DFT results

With vdW-DF-cx, we obtain for SbPO₄ in P2₁/c, #14 a theoretical density of 4.47 g/cm3 and a ΔE vs. competing phases of -68 meV atom⁻¹. Experimentally, SbPO4 (P21/m) has a density of 4.45 g/cm³ (X-ray density).
With DFT-r2SCAN, we obtain for Pt₆RhMg₄As₆ in Im3̄m, #229 a theoretical density of 10.72 g/cm3, a ΔE vs. competing phases of 186 meV atom⁻¹, a cohesion energy of 4.29 eV per atom and a N(E_F) of 0.30 per eV per atom.
Calculations on SnNbTe₄ in C2/m, #12 with r2SCAN+D3(BJ) yield a theoretical density of 6.664 g/cm3, an average nearest-neighbor distance ⟨d_NN⟩ of 2.829 Å, an a of 14.46 Å, a b lattice parameter of 3.819 Å, a unit cell dimension c of 7.413 Å and a lattice parameter β (conventional cell) of 118.4 degrees.
With r2SCAN+rVV10, we obtain for Al₂InSb₃ in Cmc2₁, #36 a theoretical density of 4.80 g/cm3, a ΔE vs. competing phases of 7 meV atom⁻¹ and a cohesion energy of 3.31 eV per atom.